Calculated properties

- K₂PtC₂ (P3̄m1): r²SCAN shifted to the HSE06 gap calculated absorption edge offset above Eg 0.04 eV, photon energy at which the direct absorption coefficient reaches 10 μm⁻¹ 1.73 eV, ideal solar cell efficiency for a 0.5 μm thick absorber with direct absorption only 28.8 %
- Ca₃Sn₂S₇ (P6₃): r²SCAN+rVV10 shifted to the HSE06 gap calculated absorption edge offset above Eg 0.58 eV, photon energy at which the direct absorption coefficient reaches 10 μm⁻¹ 3.69 eV, absorption coefficient at 589 nm from direct transitions 0.00 per μm, ideal solar cell efficiency for a 0.5 μm thick absorber with direct absorption only 3.6 %
- C₁₆H₁₅N₃O₅ (P1̄): r²SCAN+rVV10 shifted to the HSE06 gap calculated absorption edge offset above Eg 1.02 eV, photon energy at which the direct absorption coefficient reaches 10 μm⁻¹ 4.09 eV, absorption coefficient at 589 nm from direct transitions 0.00 per μm, ideal solar cell efficiency for a 0.5 μm thick absorber with direct absorption only 2.8 %
- CaGeSe2 (Pm): r²SCAN+rVV10 shifted to the HSE06 gap calculated absorption edge offset above Eg 0.01 eV, photon energy at which the direct absorption coefficient reaches 10 μm⁻¹ 1.67 eV, absorption coefficient at 589 nm from direct transitions 18 per μm, ideal solar cell efficiency for a 0.5 μm thick absorber with direct absorption only 32.8 %
- ordered BaAgAs₀.₅P₀.₅ (P6̄m2): r²SCAN+rVV10 shifted to the HSE06 gap calculated absorption edge offset above Eg 0.15 eV, photon energy at which the direct absorption coefficient reaches 10 μm⁻¹ 1.99 eV, absorption coefficient at 589 nm from direct transitions 14 per μm, ideal solar cell efficiency for a 0.5 μm thick absorber with direct absorption only 22.9 %
- AgScS₂ (P3̄m1): r²SCAN shifted to the HSE06 gap calculated absorption edge offset above Eg 0.41 eV, photon energy at which the direct absorption coefficient reaches 10 μm⁻¹ 2.50 eV, absorption coefficient at 589 nm from direct transitions 0.00 per μm, ideal solar cell efficiency for a 0.5 μm thick absorber with direct absorption only 12.2 %
- Hf₂MoO₆ (P1̄): r²SCAN+U shifted to the HSE06 gap calculated absorption edge offset above Eg 0.03 eV, ideal solar cell efficiency for a 0.5 μm thick absorber with direct absorption only 21.0 %
- ScIn₄Cl₇ (C2/m): r²SCAN+rVV10 shifted to the HSE06 gap calculated absorption edge offset above Eg 0.11 eV, photon energy at which the direct absorption coefficient reaches 10 μm⁻¹ 3.69 eV, absorption coefficient at 589 nm from direct transitions 0.00 per μm, ideal solar cell efficiency for a 0.5 μm thick absorber with direct absorption only 10.4 %
- Cu2HgI2Cl2 (P2): r²SCAN+rVV10 shifted to the HSE06 gap calculated absorption edge offset above Eg 0.04 eV, photon energy at which the direct absorption coefficient reaches 10 μm⁻¹ 2.19 eV, absorption coefficient at 589 nm from direct transitions 8.1 per μm, ideal solar cell efficiency for a 0.5 μm thick absorber with direct absorption only 30.3 %
- ZnGa2Te3Se (P1): r²SCAN+rVV10 shifted to the HSE06 gap calculated absorption edge offset above Eg 0.28 eV, photon energy at which the direct absorption coefficient reaches 10 μm⁻¹ 2.68 eV, absorption coefficient at 589 nm from direct transitions 1.0 per μm, ideal solar cell efficiency for a 0.5 μm thick absorber with direct absorption only 17.4 %
- CaFe₄(PO₄)₄ (P1̄): r²SCAN+U shifted to the HSE06 gap calculated absorption edge offset above Eg 0.54 eV, photon energy at which the direct absorption coefficient reaches 10 μm⁻¹ 3.58 eV, absorption coefficient at 589 nm from direct transitions 0.42 per μm, ideal solar cell efficiency for a 0.5 μm thick absorber with direct absorption only 9.7 %
- Li₂AgBi₃Se₆ (C2/m): r²SCAN shifted to the HSE06 gap calculated absorption edge offset above Eg 0.61 eV, photon energy at which the direct absorption coefficient reaches 10 μm⁻¹ 2.05 eV, absorption coefficient at 589 nm from direct transitions 12 per μm, ideal solar cell efficiency for a 0.5 μm thick absorber with direct absorption only 17.3 %
- Tl₃Mg₂PaSe₆ (C2/m): r²SCAN+rVV10 shifted to the HSE06 gap calculated absorption edge offset above Eg 0.81 eV, photon energy at which the direct absorption coefficient reaches 10 μm⁻¹ 2.88 eV, absorption coefficient at 589 nm from direct transitions 0.00 per μm, ideal solar cell efficiency for a 0.5 μm thick absorber with direct absorption only 8.5 %
- La₆PdCl₁₁ (C2/m): r²SCAN+rVV10 shifted to the HSE06 gap calculated absorption edge offset above Eg 0.16 eV, photon energy at which the direct absorption coefficient reaches 10 μm⁻¹ 1.07 eV, absorption coefficient at 589 nm from direct transitions 11 per μm, ideal solar cell efficiency for a 0.5 μm thick absorber with direct absorption only 8.1 %
- Sr₂InIO₆ (C2/m): r²SCAN shifted to the HSE06 gap calculated absorption edge offset above Eg 0.82 eV, photon energy at which the direct absorption coefficient reaches 10 μm⁻¹ 2.84 eV, absorption coefficient at 589 nm from direct transitions 0.00 per μm, ideal solar cell efficiency for a 0.5 μm thick absorber with direct absorption only 5.2 %
- LiAc₄PtO₈ (Cmmm): r²SCAN shifted to the HSE06 gap calculated absorption edge offset above Eg 0.08 eV, photon energy at which the direct absorption coefficient reaches 10 μm⁻¹ 1.92 eV, absorption coefficient at 589 nm from direct transitions 4.8 per μm, ideal solar cell efficiency for a 0.5 μm thick absorber with direct absorption only 26.4 %
- NaSnP (P3m1): r²SCAN+rVV10 shifted to the HSE06 gap calculated absorption edge offset above Eg 0.95 eV, photon energy at which the direct absorption coefficient reaches 10 μm⁻¹ 2.28 eV, absorption coefficient at 589 nm from direct transitions 1.5 per μm, ideal solar cell efficiency for a 0.5 μm thick absorber with direct absorption only 10.4 %
- Ba2ZnSe3 (Pnma): r²SCAN+rVV10 shifted to the HSE06 gap calculated absorption edge offset above Eg 0.15 eV, photon energy at which the direct absorption coefficient reaches 10 μm⁻¹ 3.47 eV, absorption coefficient at 589 nm from direct transitions 0.00 per μm, ideal solar cell efficiency for a 0.5 μm thick absorber with direct absorption only 7.2 %
- Tl₄ThSe₄ (C2/m): r²SCAN+rVV10 shifted to the HSE06 gap calculated absorption edge offset above Eg 0.30 eV, photon energy at which the direct absorption coefficient reaches 10 μm⁻¹ 2.74 eV, absorption coefficient at 589 nm from direct transitions 1.3 per μm, ideal solar cell efficiency for a 0.5 μm thick absorber with direct absorption only 17.1 %
- SrBeNpN₃ (P2₁/m): r²SCAN shifted to the HSE06 gap calculated absorption edge offset above Eg 0.32 eV, photon energy at which the direct absorption coefficient reaches 10 μm⁻¹ 2.79 eV, absorption coefficient at 589 nm from direct transitions 0.00 per μm, ideal solar cell efficiency for a 0.5 μm thick absorber with direct absorption only 7.3 %
- Sr₃Sn₂ (P4₃2₁2): r²SCAN shifted to the HSE06 gap calculated absorption edge offset above Eg 0.26 eV, photon energy at which the direct absorption coefficient reaches 10 μm⁻¹ 1.01 eV, absorption coefficient at 589 nm from direct transitions 59 per μm, ideal solar cell efficiency for a 0.5 μm thick absorber with direct absorption only 14.9 %
- DyMnO3 (P63cm): r²SCAN+U shifted to the HSE06 gap (remark: 4f levels left out) calculated absorption edge offset above Eg 0.01 eV, photon energy at which the direct absorption coefficient reaches 10 μm⁻¹ 3.97 eV, absorption coefficient at 589 nm from direct transitions 0.00 per μm, ideal solar cell efficiency for a 0.5 μm thick absorber with direct absorption only 10.3 %
- YPSe₂S₂ (P1̄): r²SCAN+rVV10 shifted to the HSE06 gap calculated absorption edge offset above Eg 0.14 eV, photon energy at which the direct absorption coefficient reaches 10 μm⁻¹ 3.59 eV, absorption coefficient at 589 nm from direct transitions 0.00 per μm, ideal solar cell efficiency for a 0.5 μm thick absorber with direct absorption only 10.3 %
- thallium(I) trithiocarbonate (Tl₂CS₃) (C2/c): r²SCAN+rVV10 shifted to the HSE06 gap calculated absorption edge offset above Eg 0.28 eV, photon energy at which the direct absorption coefficient reaches 10 μm⁻¹ 2.50 eV, absorption coefficient at 589 nm from direct transitions 0.00 per μm, ideal solar cell efficiency for a 0.5 μm thick absorber with direct absorption only 12.1 %
- KV₆O₁₁ (P2₁): r²SCAN+U shifted to the HSE06 gap calculated absorption edge offset above Eg 0.06 eV, photon energy at which the direct absorption coefficient reaches 10 μm⁻¹ 1.73 eV, absorption coefficient at 589 nm from direct transitions 30 per μm, ideal solar cell efficiency for a 0.5 μm thick absorber with direct absorption only 28.7 %
- Cu₂SiSe₃ (Cmc2₁): r²SCAN shifted to the HSE06 gap calculated absorption edge offset above Eg 0.08 eV, photon energy at which the direct absorption coefficient reaches 10 μm⁻¹ 2.39 eV, absorption coefficient at 589 nm from direct transitions 5.2 per μm, ideal solar cell efficiency for a 0.5 μm thick absorber with direct absorption only 25.7 %
- Rb₂NaVSe₄ (Fddd): r²SCAN+rVV10 shifted to the HSE06 gap calculated absorption edge offset above Eg 0.12 eV, photon energy at which the direct absorption coefficient reaches 10 μm⁻¹ 2.62 eV, absorption coefficient at 589 nm from direct transitions 0.00 per μm, ideal solar cell efficiency for a 0.5 μm thick absorber with direct absorption only 15.5 %
- Sr₂MoO₄ (Pbca): r²SCAN+U shifted to the HSE06 gap calculated absorption edge offset above Eg 0.73 eV, photon energy at which the direct absorption coefficient reaches 10 μm⁻¹ 2.76 eV, absorption coefficient at 589 nm from direct transitions 0.16 per μm, ideal solar cell efficiency for a 0.5 μm thick absorber with direct absorption only 7.0 %
- As₂P (P1): r²SCAN shifted to the HSE06 gap calculated absorption edge offset above Eg 0.32 eV, photon energy at which the direct absorption coefficient reaches 10 μm⁻¹ 1.94 eV, absorption coefficient at 589 nm from direct transitions 18 per μm, ideal solar cell efficiency for a 0.5 μm thick absorber with direct absorption only 23.7 %
- FrMn₂O₄ (P1̄): r²SCAN+U shifted to the HSE06 gap calculated absorption edge offset above Eg 0.54 eV, photon energy at which the direct absorption coefficient reaches 10 μm⁻¹ 3.16 eV, absorption coefficient at 589 nm from direct transitions 0.46 per μm, ideal solar cell efficiency for a 0.5 μm thick absorber with direct absorption only 9.5 %
- Rb₅Au₂OCl (Immm): r²SCAN+rVV10 shifted to the HSE06 gap calculated absorption edge offset above Eg 0.72 eV, photon energy at which the direct absorption coefficient reaches 10 μm⁻¹ 2.98 eV, absorption coefficient at 589 nm from direct transitions 0.44 per μm, ideal solar cell efficiency for a 0.5 μm thick absorber with direct absorption only 12.0 %
- Cs2TaNiSe4 (C2/c): r²SCAN+rVV10 shifted to the HSE06 gap calculated absorption edge offset above Eg 0.00 eV, photon energy at which the direct absorption coefficient reaches 10 μm⁻¹ 4.16 eV, absorption coefficient at 589 nm from direct transitions 0.00 per μm, ideal solar cell efficiency for a 0.5 μm thick absorber with direct absorption only 10.6 %